r2SCAN predicts that Ca4In5Y [P4/mmm, no. 123] has a cell volume V of 278.6 Å³, a number of formula units Z of 1 and a volume per atom of 27.86 Å³.
r2SCAN predicts that CdMg7Si4 [P-43m, no. 215] has a cell volume of 253.7 Å³ and a number of formula units Z of 1.